Simulation summary

We ran r²SCAN on V3WRh6 (P21/m) and found that its density of states at the Fermi level with spin-orbit coupling is 0.80 per eV per atom and its E_coh (SOC) is 5.64 eV per atom. We ran HSE06+SOC on rhombohedral GeP2S6 (R3, #146) and found that its intrinsic Seebeck coefficient along the a axis at 900 K is -198 uV/K and its undoped c-axis Seebeck coefficient at 900 K is -647 uV/K. When p-type carriers in cubic TiBi12O20 (I23, #197) is calculated with HSE06+SOC, the thermopower S with 1e+18 carriers/cm³ at 300 K is 608 uV/K, the thermopower S with 1e+19 carriers/cm³ at 300 K is 411 uV/K, the thermopower S with 1e+20 carriers/cm³ at 300 K is 219 uV/K and the thermopower S with 1e+21 carriers/cm³ at 300 K is 76 uV/K. When monoclinic Ga3AsTeSe2 (Cm, #8) is calculated with r²SCAN+rVV10 and r²SCAN, the Froehlich coupling parameter of the electron polaron is 0.242, the electron polaron stabilization energy is 5.8 meV, the polaron mass for electrons is 0.12 m0, the Fröhlich electron-phonon coupling parameter for holes is 0.481, the Eb (hole polaron) is 12 meV and the average LO phonon energy is 24 meV. When cubic CuTa (Pm-3m, #221) is calculated with MS2, the cell volume per atom is 15 Å³ per atom. When rhombohedral GaRh2Sc4 (R-3m, #166) is calculated with r²SCAN, the enthalpy of formation is -0.8 eV per atom. When monoclinic VInO4(010) (C2/m, #12) (terminated by 2 O (out of 6 O), with In, a half layer of V, 4 O (out of 6 O) and In2V2O4 beneath, from the bulk band edges) is calculated with r²SCAN, the surface IP is 7.2 eV. We ran G0W0 from r²SCAN on rhombohedral Cu4BaAs2 (R-3m, #166) and found that its inelastic lifetime τ of 2 eV electrons in the G0W0 approximation is 8.4 fs, its G0W0 electron inelastic mean free path at 2 eV is 4.3 nm, its G0W0 electron inelastic mean free path at 5 eV is 1.6 nm, its hot-hole lifetime at 2 eV (G0W0) is 9.5 fs and its G0W0 hole inelastic mean free path at 2 eV is 1.87 nm. We ran r²SCAN+rVV10 on ZrN(100) [Fm-3m] grown on CaO2(001) [I4/mmm], coincidence cell 2 (remark: this method failed a lab check: work of separation) and found that its work of separation is 4.63 J m⁻². We ran r²SCAN+SOC on holes in SrBi2F8 (C2/m) and found that its peak thermoelectric power factor per relaxation time at 300 K is 10 ×10¹⁰ W/(m K² s), its peak thermoelectric power factor per relaxation time at 600 K is 19 ×10¹⁰ W/(m K² s) and its peak thermoelectric power factor per relaxation time at 900 K is 25 ×10¹⁰ W/(m K² s). When K2SrFeO4 (I-4) is calculated with HSE06, the magnitude of the largest Fe magnetic moment within atomic spheres is 3.04 Bohr magnetons and the magnitude of the largest O magnetic moment within atomic spheres is 0.12 Bohr magnetons. We ran r²SCAN on triclinic C12H16MoO7P (P-1, #2) and found that its electronic band gap at the r2SCAN level without SOC is 2.46 eV.